Computed values

crystal; space group; theory; remark; CaNb₂O₆–CaSb₂O₆ mixing energy (C2/m endmembers as reference) [meV/atom]
CaNbSbO6; Cm; HSE06; doubtful: it includes the strain energy of another functional's geometry; 22.15